{"formula": "Al5InP6", "sg": "No. 156", "xc": "PBEsol", "unit cell volume [Å³]": 254.7, "number of atoms in the cell": 12, "volume per atom [Å³]": 21.22}
{"formula": "Au3Mo", "sg": "No. 166", "xc": "r2SCAN+rVV10", "unit cell volume (hexagonal axes) [Å³]": 200.3, "number of formula units Z": 3}
{"formula": "zinc-blende AlAs", "sg": "F-43m", "xc": "PET-MAD-S 1.6 (machine-learned potential)", "unit cell volume (8 atoms) [Å³]": 183.4}
{"formula": "In3PAsSb", "sg": "No. 6", "xc": "PET-MAD-S 1.6+D3(BJ) (machine-learned potential)", "unit cell volume (12 atoms) [Å³]": 348.1}
{"formula": "LiMgBe4", "sg": "F-43m", "xc": "r2SCAN", "unit cell volume (Z = 4) [Å³]": 263.8}
{"formula": "V2W2ScHf", "sg": "No. 44", "xc": "optB88-vdW", "unit cell volume (12 atoms) [Å³]": 207.8}
{"formula": "Hf2Ta3N4", "sg": "P-3m1", "xc": "r2SCAN", "unit cell volume (9 atoms) [Å³]": 107.5}
{"formula": "PtMoW2", "sg": "No. 123", "xc": "HSE06", "unit cell volume (Z = 1) [Å³]": 61.49}
{"formula": "Hf2ZrTiS8", "sg": "P2/m", "xc": "PBE+D3(BJ)", "unit cell volume [Å³]": 248.9, "number of atoms in the cell": 12, "volume per atom [Å³]": 20.75}
{"formula": "AlGa2As3", "sg": "No. 119", "xc": "PBEsol", "unit cell volume [Å³]": 273.3, "number of atoms in the cell": 12}
{"formula": "CdLa2Ge3", "sg": "No. 62", "xc": "PBEsol", "unit cell volume [Å³]": 581.3, "number of atoms in the cell": 24}
{"formula": "PdTe5", "sg": "No. 10", "xc": "PET-OMAD-S (machine-learned potential)", "unit cell volume [Å³]": 164.9, "number of atoms in the cell": 6}
{"formula": "Fe", "sg": "No. 63", "xc": "PBEsol", "remark": "doubtful", "unit cell volume (4 atoms) [Å³]": 39.17}
{"formula": "AgAs3", "sg": "Pm-3m", "xc": "PBE+D3", "unit cell volume [Å³]": 75.60, "number of formula units Z": 1}
{"formula": "Hg2InBi5", "sg": "Cm", "xc": "r2SCAN+rVV10", "unit cell volume [Å³]": 481.3, "number of atoms in the cell": 16, "volume per atom [Å³]": 30.08}
{"formula": "fcc Ag", "xc": "r2SCAN+D3(BJ)", "unit cell volume (4 atoms) [Å³]": 67.58, "volume per atom [Å³]": 16.90}
{"formula": "Al3AsSb2", "sg": "No. 119", "xc": "PET-OMAD-S (machine-learned potential)", "unit cell volume [Å³]": 323.3, "number of formula units Z": 2}
{"formula": "CeCu2Si2", "sg": "I4/mmm", "xc": "AM05", "unit cell volume (Z = 2) [Å³]": 157.4, "volume per atom [Å³]": 15.74}
{"formula": "AlB2-type HfB2", "sg": "No. 191", "xc": "PET-MAD-S 1.6 (machine-learned potential)", "unit cell volume (Z = 1) [Å³]": 29.33}
{"formula": "Sc2BAlN4", "sg": "No. 156", "xc": "LDA+SOC", "unit cell volume [Å³]": 87.19, "number of formula units Z": 1, "volume per atom [Å³]": 10.90}
{"formula": "AuCd-type PtMo", "xc": "MACE-MPA-0 (machine-learned potential)", "unit cell volume (4 atoms) [Å³]": 60.82, "volume per atom [Å³]": 15.20}
{"formula": "TiCrO4", "sg": "No. 65", "xc": "r2SCANh", "unit cell volume (12 atoms) [Å³]": 119.2, "volume per atom [Å³]": 9.930}
{"formula": "B2 AlCo", "sg": "No. 221", "xc": "PBE", "unit cell volume (2 atoms) [Å³]": 23.19}
{"formula": "RhCoW2", "sg": "No. 25", "xc": "PBEsol", "unit cell volume (Z = 1) [Å³]": 54.61}